crystal; symmetry; method; adhesion energy per unit area on Cu(001) calculated with r2SCAN+rVV10 [J/m²]
N8 Y5 Zr3; R-3m; r2SCAN+rVV10; 2.01